We ran HSE06 + spin-orbit coupling on hole-type charge carriers in AlTe (P6<sub>3</sub>/mmc, hexagonal) and found that its (S²σ/τ)_max at T = 600 K is 11 ×10¹⁰ W/(m K² s).
When hole-type charge carriers in half-Heusler PtScSb is calculated with r2SCAN + spin-orbit coupling (remark: The undoped crystal's own electrons and holes change the coefficient by 10 μV/K or more up to 10¹⁸ per cm³ at 600 K and up to 10¹⁹ at 900 K, and the second set's often at heavier doping and lower temperature too. Those values hang on the gap, and on giving electrons and holes the same relaxation time. HSE06 gives these bands a gap of 0.79 eV), the maximum power factor per unit relaxation time (PF/τ) for Seebeck magnitudes ≥ 100 μV/K at 900 K is 30 ×10¹⁰ W/(m K² s).
When electron carriers in HgAg<sub>2</sub>GeTeSe<sub>3</sub> (Cm, monoclinic) is calculated with r2SCAN + spin-orbit coupling (remark: The undoped crystal's own electrons and holes change the coefficient by 10 μV/K or more up to 10¹⁸ per cm³ at 300 K, up to 10¹⁹ at 600 K and up to 10¹⁹ at 900 K, and the second set's often at heavier doping and lower temperature too. Those values hang on the gap, and on giving electrons and holes the same relaxation time. r2SCAN usually makes a gap too narrow. HSE06 gives these bands a gap of 0.35 eV), the (S²σ/τ)_max at T = 300 K is 3.5 ×10¹⁰ W/(m K² s), the (S²σ/τ)_max at T = 600 K is 12 ×10¹⁰ W/(m K² s) and the (S²σ/τ)_max at T = 900 K is 24 ×10¹⁰ W/(m K² s).
When electrons in CaMgSi2O6 (C2/c) is calculated with HSE06 + spin-orbit coupling, the (S²σ/τ)_max at T = 300 K is 2.9 ×10¹⁰ W/(m K² s), the (S²σ/τ)_max at T = 600 K is 8.0 ×10¹⁰ W/(m K² s) and the (S²σ/τ)_max at T = 900 K is 15 ×10¹⁰ W/(m K² s).
We ran r2SCAN + spin-orbit coupling on hole-type charge carriers in cubic ZnLiSb (remark: The undoped crystal's own electrons and holes change the coefficient by 10 μV/K or more up to 10¹⁸ per cm³ at 900 K, and the second set's often at heavier doping and lower temperature too. Those values hang on the gap, and on giving electrons and holes the same relaxation time. r2SCAN usually makes a gap too narrow. HSE06 gives these bands a gap of 1.17 eV) and found that its maximum power factor per unit relaxation time (PF/τ) for Seebeck magnitudes ≥ 100 μV/K at 600 K is 15 ×10¹⁰ W/(m K² s) and its maximum power factor per unit relaxation time (PF/τ) for Seebeck magnitudes ≥ 100 μV/K at 900 K is 33 ×10¹⁰ W/(m K² s).
When electron carriers in Hf<sub>3</sub>SiO<sub>8</sub> (I-42m, tetragonal) is calculated with HSE06 + spin-orbit coupling, the (S²σ/τ)_max at T = 300 K is 16 ×10¹⁰ W/(m K² s), the (S²σ/τ)_max at T = 600 K is 35 ×10¹⁰ W/(m K² s) and the (S²σ/τ)_max at T = 900 K is 41 ×10¹⁰ W/(m K² s).
When electron carriers in hexagonal perovskite Ta<sub>4</sub>Ba<sub>5</sub>O<sub>15</sub> is calculated with r2SCAN + spin-orbit coupling, the (S²σ/τ)_max at T = 300 K is 5.3 ×10¹⁰ W/(m K² s), the (S²σ/τ)_max at T = 600 K is 17 ×10¹⁰ W/(m K² s) and the (S²σ/τ)_max at T = 900 K is 29 ×10¹⁰ W/(m K² s).
When hole-type charge carriers in KYB<sub>4</sub>H<sub>16</sub> (Cmcm, orthorhombic) is calculated with r2SCAN + spin-orbit coupling, the (S²σ/τ)_max at T = 300 K is 8.1 ×10¹⁰ W/(m K² s).
We ran HSE06 + spin-orbit coupling on electron carriers in AgLaBaSe<sub>3</sub> (Cmcm, orthorhombic) and found that its (S²σ/τ)_max at T = 300 K is 3.8 ×10¹⁰ W/(m K² s), its (S²σ/τ)_max at T = 600 K is 11 ×10¹⁰ W/(m K² s) and its (S²σ/τ)_max at T = 900 K is 19 ×10¹⁰ W/(m K² s).
When hole-type charge carriers in 6R-CaGe<sub>2</sub> (R-3m, rhombohedral) is calculated with HSE06 + spin-orbit coupling, the (S²σ/τ)_max at T = 300 K is 0.72 ×10¹⁰ W/(m K² s).
When electron carriers in orthorhombic Ta<sub>2</sub>CaO<sub>6</sub> is calculated with HSE06 + spin-orbit coupling, the (S²σ/τ)_max at T = 300 K is 8.4 ×10¹⁰ W/(m K² s), the (S²σ/τ)_max at T = 600 K is 24 ×10¹⁰ W/(m K² s) and the (S²σ/τ)_max at T = 900 K is 38 ×10¹⁰ W/(m K² s).
We ran HSE06 + spin-orbit coupling on electrons in Zn2SnF6 (P-31m) and found that its (S²σ/τ)_max at T = 300 K is 3.1 ×10¹⁰ W/(m K² s), its (S²σ/τ)_max at T = 600 K is 14 ×10¹⁰ W/(m K² s) and its (S²σ/τ)_max at T = 900 K is 26 ×10¹⁰ W/(m K² s).
When electrons in Cu6TaVS8 (P-4m2) is calculated with HSE06 + spin-orbit coupling, the (S²σ/τ)_max at T = 300 K is 5.6 ×10¹⁰ W/(m K² s), the (S²σ/τ)_max at T = 600 K is 12 ×10¹⁰ W/(m K² s) and the (S²σ/τ)_max at T = 900 K is 14 ×10¹⁰ W/(m K² s).
We ran r2SCAN + spin-orbit coupling on hole-type charge carriers in hexagonal perovskite MgRbH<sub>3</sub> and found that its (S²σ/τ)_max at T = 300 K is 13 ×10¹⁰ W/(m K² s), its (S²σ/τ)_max at T = 600 K is 29 ×10¹⁰ W/(m K² s) and its (S²σ/τ)_max at T = 900 K is 38 ×10¹⁰ W/(m K² s).
We ran r2SCAN + spin-orbit coupling on hole-type charge carriers in ordered In<sub>0.5</sub>Ga<sub>1.5</sub>O<sub>3</sub> (P-1, triclinic) (remark: The holes are so heavy that they may hop rather than move in bands, which the calculation assumes) and found that its (S²σ/τ)_max at T = 300 K is 20 ×10¹⁰ W/(m K² s), its (S²σ/τ)_max at T = 600 K is 22 ×10¹⁰ W/(m K² s) and its (S²σ/τ)_max at T = 900 K is 23 ×10¹⁰ W/(m K² s).
When hole-type charge carriers in calcium-ferrite-type Ga<sub>2</sub>CaO<sub>4</sub> is calculated with r2SCAN + spin-orbit coupling, the (S²σ/τ)_max at T = 300 K is 16 ×10¹⁰ W/(m K² s) and the (S²σ/τ)_max at T = 600 K is 22 ×10¹⁰ W/(m K² s).
We ran HSE06 + spin-orbit coupling on electrons in RbMnO4 (Pnma) (remark: The electrons are so heavy that they may hop rather than move in bands, which the calculation assumes) and found that its (S²σ/τ)_max at T = 300 K is 11 ×10¹⁰ W/(m K² s), its (S²σ/τ)_max at T = 600 K is 14 ×10¹⁰ W/(m K² s) and its (S²σ/τ)_max at T = 900 K is 13 ×10¹⁰ W/(m K² s).
We ran r2SCAN + spin-orbit coupling on electrons in SrY2S4 (Pnma) and found that its (S²σ/τ)_max at T = 300 K is 3.7 ×10¹⁰ W/(m K² s), its (S²σ/τ)_max at T = 600 K is 10 ×10¹⁰ W/(m K² s) and its (S²σ/τ)_max at T = 900 K is 17 ×10¹⁰ W/(m K² s).
We ran DFT-HSE06 on electron carriers in VTaO<sub>5</sub> (P2<sub>1</sub>/c, monoclinic) and found that its maximum power factor per unit relaxation time (PF/τ) for Seebeck magnitudes ≥ 100 μV/K at 300 K is 4.4 ×10¹⁰ W/(m K² s).
We ran r2SCAN + spin-orbit coupling on electron carriers in LuRbS<sub>2</sub> (R-3m, rhombohedral) and found that its (S²σ/τ)_max at T = 300 K is 12 ×10¹⁰ W/(m K² s), its (S²σ/τ)_max at T = 600 K is 33 ×10¹⁰ W/(m K² s) and its (S²σ/τ)_max at T = 900 K is 60 ×10¹⁰ W/(m K² s).
We ran HSE06 + spin-orbit coupling on hole-type charge carriers in TiCaGeO<sub>5</sub> (C2/c, monoclinic) and found that its (S²σ/τ)_max at T = 300 K is 24 ×10¹⁰ W/(m K² s), its (S²σ/τ)_max at T = 600 K is 39 ×10¹⁰ W/(m K² s) and its (S²σ/τ)_max at T = 900 K is 42 ×10¹⁰ W/(m K² s).
We ran DFT-HSE06 on free holes in Dy2NiAs2 (P63/mmc) and found that its (S²σ/τ)_max at T = 300 K is 0.0031 ×10¹⁰ W/(m K² s), its (S²σ/τ)_max at T = 600 K is 0.022 ×10¹⁰ W/(m K² s) and its (S²σ/τ)_max at T = 900 K is 0.0037 ×10¹⁰ W/(m K² s).
When electrons in KSb4F13 (I4/m) is calculated with r2SCAN + spin-orbit coupling, the (S²σ/τ)_max at T = 300 K is 10 ×10¹⁰ W/(m K² s), the (S²σ/τ)_max at T = 600 K is 17 ×10¹⁰ W/(m K² s) and the (S²σ/τ)_max at T = 900 K is 21 ×10¹⁰ W/(m K² s).
We ran r2SCAN + spin-orbit coupling on hole-type charge carriers in Sr<sub>3</sub>SiO (Imma, orthorhombic) (remark: The undoped crystal's own electrons and holes change the coefficient by 10 μV/K or more up to 10¹⁸ per cm³ at 600 K and up to 10¹⁹ at 900 K, and the second set's often at heavier doping and lower temperature too. Those values hang on the gap, and on giving electrons and holes the same relaxation time. r2SCAN usually makes a gap too narrow. HSE06 gives these bands a gap of 0.58 eV) and found that its maximum power factor per unit relaxation time (PF/τ) for Seebeck magnitudes ≥ 100 μV/K at 300 K is 7.1 ×10¹⁰ W/(m K² s).